{"formula": "hafnium platinum antimonide Hf10PtSb5", "sg": "C2, monoclinic", "case": "neutral interstitial hydrogen atom, 32-atom cell, from the pure elements", "xc": "GGA-PBEsol", "defect formation enthalpy ΔHf [eV]": -0.8}
{"formula": "ordered CsBr0.25Cl0.75", "sg": "Pm-3m, cubic", "xc": "r²SCAN+rVV10", "bulk modulus B [GPa]": 15}
{"formula": "CuRhIrS4", "sg": "Imma", "xc": "r²SCAN", "remark": "metallic, and in good metals electrons carry most of the heat", "bulk modulus divided by modulus of rigidity": 2.62, "longitudinal acoustic velocity [km/s]": 5.21, "transverse sound velocity [km/s]": 2.62, "average elastic wave velocity vm [km/s]": 2.94, "TD [K]": 341, "lower limit of lattice thermal conductivity [W m-1 K-1]": 0.88}
{"formula": "ordered Hf2.5Ti1.5Ta3", "sg": "Pm, monoclinic", "case": "on the lattice of Hf5Ti3Mo6", "xc": "HSE12s", "calculated bandgap energy [eV]": 0.0}
{"formula": "MgO4Te", "sg": "P2/c, monoclinic", "xc": "r²SCAN", "energy above the convex hull [meV atom⁻¹]": 0.0, "cohesive energy (E_coh) [eV/atom]": 4.33, "ρ [g cm⁻³]": 5.43, "formation energy per atom including spin-orbit coupling [eV/atom]": -1.763}
{"formula": "rhenium aluminum germanide ReAlGe", "sg": "I4mm, tetragonal", "xc": "r²SCAN", "rms vibrational amplitude of rhenium in the c direction at 298 K [angstrom]": 0.048, "square root of the mean-square displacement (MSD) of Re along an axis normal to c at 298 K [angstrom]": 0.046, "rms vibrational amplitude of aluminum in the c direction at 298 K [angstrom]": 0.057, "square root of the mean-square displacement (MSD) of Al along an axis normal to c at 298 K [angstrom]": 0.066, "rms vibrational amplitude of germanium in the c direction at 298 K [angstrom]": 0.056, "square root of the mean-square displacement (MSD) of Ge along an axis normal to c at 298 K [angstrom]": 0.059}
{"formula": "Ba3N6NpP2", "sg": "P-3m1, trigonal", "xc": "r²SCAN", "highest spin moment in any atom-centred sphere [μB]": 1.47}
{"formula": "As3Cs2NaO9", "sg": "R3, rhombohedral", "xc": "r²SCAN", "ρ [g cm⁻³]": 3.84, "energy above the lowest-energy combination of other phases [meV atom⁻¹]": 32, "cohesive energy (E_coh) [eV/atom]": 4.07}
{"formula": "strontium tantalum nitride Sr2TaN3", "sg": "C2/c, monoclinic", "case": "vacancy on the nitrogen sublattice, site 8f at 0.17 0.34 0.37", "xc": "r²SCAN with HSE06 band edges", "remark": "further charges may be stable", "zero-phonon transition energy for electron capture by the q = +2 defect [eV]": 2.47, "lattice reorganization energy λ (e⁻ capture, initial q = +2) [eV]": 0.48, "mean energy of the phonons coupled to electron capture by a center of charge +2 [meV]": 48, "Huang–Rhys factor S (lower bound, electron capture, q = +2)": 9.9, "classical energy barrier to non-radiative electron capture by the defect in charge state +2 [eV]": 2.07, "emission peak energy for radiative electron capture in charge state +2 [eV]": 1.99}
{"formula": "Ca2GeIr4P3", "sg": "P-4m2, tetragonal", "xc": "r²SCAN", "cell volume per atom [Å³ per atom]": 16}
{"formula": "Ba2Gd2Si4O13", "sg": "C2/c", "xc": "r²SCAN", "barium 5p occupation number per atom": 5.9, "barium 5p band centre (filled states only, valence band top at zero) [eV]": -10.18, "gadolinium 5d occupation number per atom": 1.2, "gadolinium 5d band centre (filled states only, valence band top at zero) [eV]": -2.71, "gadolinium 4f occupation number per atom": 7.1, "gadolinium 4f band centre (filled states only, valence band top at zero) [eV]": -2.08}
{"formula": "Ca-Sc-Zn compound CaScZn17", "sg": "R3m, rhombohedral", "xc": "r²SCAN", "magnitude of CQ(Sc) [MHz]": 0.668, "highest-frequency Sc NQR line [MHz]": 0.143}
{"formula": "strontium aluminum sulfide SrAl2S4", "sg": "I422, tetragonal", "case": "+1.6% biaxial strain in the (110) plane, other dimensions held", "xc": "r²SCAN+D3(BJ)", "energy difference ΔE with respect to the unstrained lattice [meV atom⁻¹]": 4.311, "mean in-plane stress (negative in compression) [GPa]": 1.802}
{"formula": "zirconium niobium nitride Zr4NbN5", "sg": "R-3m, rhombohedral", "case": "neutral vacancy on the zirconium sublattice (site 1 of 2), 30-atom cell", "xc": "r²SCAN", "mean outward relaxation of the nearest neighbours around the defect [angstrom]": 0.087, "largest displacement magnitude among host-lattice atoms [angstrom]": 0.224}
{"formula": "Hf-Fe-Ir compound Hf4Fe3Ir", "sg": "P4/mmm, tetragonal", "xc": "GGA-PBEsol", "Debye characteristic temperature from elastic data [K]": 280.4}
{"formula": "calcium lanthanum palladium arsenide CaLaPd2As2", "sg": "P-3m1, trigonal", "xc": "SCAN", "density of states within about 0.2 eV of the Fermi energy [states/eV per atom]": 0.245}
{"formula": "Ni9In2Sn", "sg": "P4/mmm", "xc": "r²SCAN", "average Bader charge of Ni [e]": -0.18, "average Bader charge of In [e]": 0.54, "average Bader charge of Sn [e]": 0.57}
{"formula": "C12H34Gd2N2O26P4", "sg": "P-1, triclinic", "xc": "r²SCAN+rVV10", "ΘCW [K]": -0.18}
{"formula": "CFSr", "sg": "C2/m, monoclinic", "case": "interstitial hydrogen atom", "xc": "r²SCAN with HSE06 band edges", "zero-phonon line energy E_ZPL for capture of a hole by the defect with charge -1 [eV]": 3.05, "lattice reorganization energy λ (h⁺ capture, initial q = -1) [eV]": 2.32}
{"formula": "sodium magnesium zirconium selenide Na2MgZrSe4", "sg": "P2/m, monoclinic", "case": "+1% biaxial strain in the (010) plane", "xc": "GGA-PBEsol", "softest optical mode frequency at q = 0 (negative if unstable) [cm^-1]": 46.95}
{"formula": "BeCaHSb", "sg": "P3m1, trigonal", "xc": "r²SCAN", "effective mass of holes in the a–b plane [m_e]": 0.30, "hole effective mass along the c axis [m_e]": 1.2}
{"formula": "yttrium indium hafnium selenide Y3In3HfSe8", "sg": "R-3m, rhombohedral", "case": "at 300 K", "xc": "r²SCAN+rVV10", "median mean free path of heat carriers [nm]": 5.3, "median group velocity of heat-carrying phonons [km/s]": 1.6, "median τ of heat-carrying phonons [ps]": 3.9}
{"formula": "cesium strontium titanium fluoride CsSrTiF6", "sg": "Imma, orthorhombic", "xc": "r²SCAN+U", "magnitude of CQ(Sr) [MHz]": 61.1, "highest-frequency Sr NQR line [MHz]": 9.39, "electric field gradient Vzz at Ti [×10²¹ V/m²]": -6.74, "EFG asymmetry (Ti)": 0.76, "magnitude of CQ(Ti) [MHz]": 40.3, "highest-frequency Ti NQR line [MHz]": 8.09}
{"formula": "Sn(110) [I41/amd]/HfN(100) [Fm-3m] interface", "xc": "r²SCAN+rVV10", "work per unit area to separate the interface into two free surfaces [J m⁻²]": 1.60, "minimum atom–atom distance between film and substrate [angstrom]": 2.72, "contact potential difference (CPD) [eV]": 2.34}
{"formula": "Sc2InYN4", "sg": "P4mm", "xc": "PET-MAD-S 1.6 (machine-learned potential)", "softest optical mode frequency at q = 0 (negative if unstable) [cm^-1]": 113.8}
{"formula": "CaZn(CO3)2", "sg": "R-3", "case": "interstitial Zn", "xc": "HSE", "remark": "further charges may be stable", "(+1/+2) charge transition level above the VBM [eV]": 3.29, "(+1/+2) charge transition level below the CBM [eV]": 2.89, "(0/+1) charge transition level above the VBM [eV]": 4.25, "(0/+1) charge transition level below the CBM [eV]": 1.93}
{"formula": "La-Ru-Ga compound La5Ru3Ga2", "sg": "I213, cubic", "xc": "r²SCAN", "ε′(633 nm)": 6.1, "ε2 at 633 nm": 26}
{"formula": "AgAsBr6K2", "sg": "R-3, rhombohedral", "xc": "r²SCAN+rVV10", "potassium 3p occupation number per atom": 6.0, "potassium 3p band centre (filled states only, valence band top at zero) [eV]": -13.26, "silver 4d occupation number per atom": 9.9, "silver 4d band centre (filled states only, valence band top at zero) [eV]": -3.01, "arsenic 4s occupation number per atom": 2.0, "arsenic 4s band centre (filled states only, valence band top at zero) [eV]": -10.18}
{"formula": "α-In2Se3 monolayer (octahedral In down) supported on Mo(111)", "xc": "r²SCAN+rVV10", "remark": "the sheet didn't stay whole", "work of separation without relaxation [J m⁻²]": 5.11, "interfacial spacing [angstrom]": 1.35, "WF of the contact [eV]": 4.13, "ΔE_vac on adding the sheet [eV]": 0.294}
{"formula": "vanadium gallium germanide V12Ga3Ge", "sg": "Pmmm, orthorhombic", "xc": "r²SCAN", "worst-axis ρ0λ [×10⁻¹⁶ Ω m²]": 13.4, "charge-current spin polarization Pj [%]": -16}
{"formula": "Ag2GaInSeTe3", "sg": "P1, triclinic", "xc": "GGA-PBEsol", "cell volume per atom [Å³ per atom]": 30}
{"formula": "sodium calcium aluminum phosphide Na3Ca3AlP4", "sg": "P63mc, hexagonal", "xc": "r²SCAN", "ordinary index of refraction no (E ⊥ c)": 2.488, "refractive index nc (E ∥ c)": 2.581}